r2SCAN with HSE06 band edges predicts that Zn on In's site in CuMg2InS4 in I-42m (remark: further charges may be stable) has a transition level above valence band (0/-1) of 0.66 eV and a transition level below conduction band (0/-1) of 1.74 eV.
HSE06 gives a selenium vacancy defect (VSe) in Hg2ZnSe3 in Cc, #9 (site 4a at 0.15 0.09 0.39) (remark: further charges may be stable) a transition level above valence band (+2/+1) of 0.56 eV, a transition level below conduction band (+2/+1) of 0.01 eV, a transition level above valence band (+1/0) of 0.57 eV and a transition level below conduction band (+1/0) of 0.00 eV.
r2SCAN with HSE06 band edges gives dysprosium on the calcium site (DyCa) in CaCrO4 in I41/amd, #141 (remark: further charges may be stable; Its formation energy is below zero at every Fermi level, so either the crystal takes up this defect in bulk, or a competing phase that would limit it isn't listed; 4f levels left out) a transition level above valence band (+1/0) of 2.57 eV and a transition level below conduction band (+1/0) of 1.13 eV.
HSE06 predicts that a hydrogen interstitial (H_i) in In2Se2S in C2/m, #12 (remark: The perfect crystal gains by a distortion that a defect or a carrier set off in another calculation, so it is probably unstable at 0 K, and these numbers are for the undistorted form) has a transition level above valence band (+1/-1) of 1.86 eV and a transition level below conduction band (+1/-1) of 0.13 eV.
r2SCAN with HSE06 band edges gives carbon on the aluminum site (CAl) in AlN a transition level above valence band (+1/0) of 3.89 eV, a transition level below conduction band (+1/0) of 1.71 eV, a transition level above valence band (0/-1) of 4.13 eV and a transition level below conduction band (0/-1) of 1.46 eV.
HSE06 predicts that a native yttrium interstitial (Y_i) in A-type Y2O3 in P-3m1, #164 has a transition level above valence band (+3/+2) of 4.45 eV, a transition level below conduction band (+3/+2) of 1.30 eV, a transition level above valence band (+2/+1) of 4.58 eV, a transition level below conduction band (+2/+1) of 1.17 eV, a transition level above valence band (+1/0) of 5.17 eV and a transition level below conduction band (+1/0) of 0.58 eV.
r2SCAN with HSE06 band edges gives nitrogen on the antimony site (NSb) in YPtSb in F-43m, #216 a transition level above valence band (0/-1) of 0.18 eV and a transition level below conduction band (0/-1) of 0.61 eV.
r2SCAN+rVV10 with HSE06 band edges predicts that As vacancy in In3AlAs4 in P-43m (remark: further charges may be stable) has a transition level above valence band (+1/-1) of 0.81 eV and a transition level below conduction band (+1/-1) of 0.22 eV.
HSE06 predicts that silicon on the gallium site (SiGa) in Ca6GaN5 in P63/mcm, #193 has a transition level above valence band (+1/0) of 1.60 eV and a transition level below conduction band (+1/0) of 0.03 eV.
DD-RSH-CAM predicts that fluorine on the oxygen site (FO) in KH3Se2O8 in P21/c, #14 (site 4e at 0.38 0.22 0.88) has a transition level above valence band (+1/-1) of 5.08 eV and a transition level below conduction band (+1/-1) of 4.26 eV.
r2SCAN+rVV10 with HSE06 band edges predicts that a gallium-on-copper antisite (GaCu) in CuGaTeSe in Cc, #9 (remark: further charges may be stable) has a transition level above valence band (+2/0) of 0.85 eV and a transition level below conduction band (+2/0) of 0.51 eV.
HSE06 predicts that interstitial Er in NaErS2 in R-3m (remark: further charges may be stable; 4f levels left out) has a transition level above valence band (+2/+1) of 2.80 eV and a transition level below conduction band (+2/+1) of 0.46 eV.
HSE06 predicts that a beryllium–phosphorus defect pair (BeIn–PIn) in InP has a transition level above valence band (+1/0) of 1.14 eV, a transition level below conduction band (+1/0) of 0.21 eV, a transition level above valence band (0/-1) of 1.25 eV and a transition level below conduction band (0/-1) of 0.10 eV.
HSE06 gives a lanthanum vacancy defect (VLa) in perovskite LaScO3 a transition level above valence band (+3/+2) of 0.51 eV, a transition level below conduction band (+3/+2) of 5.34 eV, a transition level above valence band (+2/+1) of 0.64 eV, a transition level below conduction band (+2/+1) of 5.21 eV, a transition level above valence band (+1/-3) of 1.31 eV and a transition level below conduction band (+1/-3) of 4.53 eV.
HSE06 predicts that aluminum on the zirconium site (AlZr) in Cu2ZrTe3 in C2/m, #12 has a transition level above valence band (0/-1) of 0.02 eV and a transition level below conduction band (0/-1) of 0.28 eV.
r2SCAN+rVV10 with HSE06 band edges predicts that a silver vacancy defect (VAg) in BaLaAgSe2S in Cmcm, #63 (remark: further charges may be stable) has a transition level above valence band (+1/-1) of 0.43 eV and a transition level below conduction band (+1/-1) of 1.88 eV.
r2SCAN+rVV10 with HSE06 band edges predicts that Te on Cd's site in MgCdTe2 in Cm (site 2a at 0.75 0 0.25) has a transition level above valence band (+2/+1) of 0.28 eV, a transition level below conduction band (+2/+1) of 2.11 eV, a transition level above valence band (+1/0) of 0.71 eV, a transition level below conduction band (+1/0) of 1.68 eV, a transition level above valence band (0/-1) of 1.59 eV and a transition level below conduction band (0/-1) of 0.80 eV.
DD-RSH-CAM gives nickel on the lithium site (NiLi) in chalcopyrite LiAlTe2 a transition level above valence band (+1/0) of 2.12 eV and a transition level below conduction band (+1/0) of 1.42 eV.
DD-RSH-CAM predicts that an oxygen vacancy defect (VO) in CsTa3O6(SeO3)2 in P-3m1, #164 (site 6i at 0.49 0.51 0.82) (remark: further charges may be stable) has a transition level above valence band (+2/+1) of 3.68 eV, a transition level below conduction band (+2/+1) of 2.10 eV, a transition level above valence band (+1/0) of 3.70 eV and a transition level below conduction band (+1/0) of 2.08 eV.
r2SCAN with HSE06 band edges predicts that a native germanium interstitial (Ge_i) in Y4GeO8 in Pnma, #62 (remark: further charges may be stable) has a transition level above valence band (+4/+2) of 2.31 eV, a transition level below conduction band (+4/+2) of 2.69 eV, a transition level above valence band (+2/0) of 2.82 eV and a transition level below conduction band (+2/0) of 2.18 eV.
r2SCAN+rVV10 with HSE06 band edges gives interstitial Br in PrOBr in P4/nmm (remark: 4f levels left out) a transition level above valence band (0/-1) of 2.14 eV and a transition level below conduction band (0/-1) of 3.39 eV.
HSE06 predicts that a silicon vacancy defect (VSi) in chalcopyrite MgSiP2 has a transition level above valence band (+2/+1) of 0.85 eV, a transition level below conduction band (+2/+1) of 1.15 eV, a transition level above valence band (+1/0) of 0.96 eV and a transition level below conduction band (+1/0) of 1.04 eV.
HSE06 predicts that an oxygen vacancy defect (VO) in wurtzite BeO in P63mc, #186 (remark: further charges may be stable) has a transition level above valence band (+2/+1) of 3.99 eV, a transition level below conduction band (+2/+1) of 5.58 eV, a transition level above valence band (+1/0) of 4.10 eV, a transition level below conduction band (+1/0) of 5.48 eV, a transition level above valence band (0/-2) of 8.41 eV and a transition level below conduction band (0/-2) of 1.16 eV.
DD-RSH-CAM predicts that a hydrogen interstitial (H_i) in Cd3ZnO4 in Pmn21, #31 has a transition level above valence band (+1/0) of 1.90 eV and a transition level below conduction band (+1/0) of 0.01 eV.
DD-RSH-CAM gives a silicon-on-sulfur antisite (SiS) in SiS2 in P21/c, #14 (site 4e at 0.23 0.61 0.51) (remark: further charges may be stable) a transition level above valence band (+4/+3) of 0.64 eV, a transition level below conduction band (+4/+3) of 4.32 eV, a transition level above valence band (+3/+2) of 0.64 eV, a transition level below conduction band (+3/+2) of 4.31 eV, a transition level above valence band (+2/+1) of 1.33 eV and a transition level below conduction band (+2/+1) of 3.63 eV.
HSE06 predicts that O on Sb's site in InAlSb2 in P-4m2 has a transition level above valence band (+1/-1) of 0.51 eV and a transition level below conduction band (+1/-1) of 0.75 eV.
HSE06 predicts that a hafnium-on-silicon antisite (HfSi) in amorphous hafnium-silicon-nitrogen-oxygen (18.2 at.% Hf, 18.2 at.% Si, 18.2 at.% N and 45.5 at.% O) (mean over sites) (remark: this method failed its lab check in oxides; a learned potential made the glass; the carrier often lies away from the defect) has a transition level above valence band (+1/0) of 0.66 eV, a transition level below conduction band (+1/0) of 3.72 eV, a transition level above valence band (0/-1) of 3.82 eV and a transition level below conduction band (0/-1) of 0.57 eV.
r2SCAN with HSE06 band edges gives Si on V's site in V2O5 in Cc (site 4a at 0 0.13 0) a transition level above valence band (0/-1) of 0.73 eV and a transition level below conduction band (0/-1) of 2.24 eV.
DD-RSH-CAM predicts that a sulfur vacancy defect (VS) in Cu2B2SeS3 in C2, #5 (site 4c at 0.25 0.77 0.31) (remark: further charges may be stable) has a transition level above valence band (+2/0) of 0.97 eV, a transition level below conduction band (+2/0) of 1.92 eV, a transition level above valence band (0/-1) of 1.64 eV, a transition level below conduction band (0/-1) of 1.25 eV, a transition level above valence band (-1/-2) of 2.42 eV and a transition level below conduction band (-1/-2) of 0.47 eV.
r2SCAN with HSE06 band edges predicts that C on N's site in InGaN2 in Pmc21 (site 2a at 0 0.18 0.6) (remark: further charges may be stable) has a transition level above valence band (0/-1) of 0.61 eV and a transition level below conduction band (0/-1) of 0.97 eV.
r2SCAN with HSE06 band edges gives nitrogen on the oxygen site (NO) in Sr6CaZr(BO3)6 in R-3, #148 (site 18f at 0.04 0.16 0.38) a transition level above valence band (+1/0) of 0.68 eV, a transition level below conduction band (+1/0) of 5.40 eV, a transition level above valence band (0/-1) of 2.26 eV and a transition level below conduction band (0/-1) of 3.82 eV.
HSE06 predicts that a germanium vacancy defect (VGe) in antifluorite Mg2Ge (remark: further charges may be stable) has a transition level above valence band (+2/+1) of 0.48 eV, a transition level below conduction band (+2/+1) of 0.04 eV, a transition level above valence band (+1/0) of 0.51 eV and a transition level below conduction band (+1/0) of 0.00 eV.